{"formula": "monoclinic CuY3O6", "sg": "P2/m", "xc": "r2SCAN+D3(BJ)", "mean electronic relative permittivity": 5.157, "long-wavelength refractive index (mean over directions)": 2.271}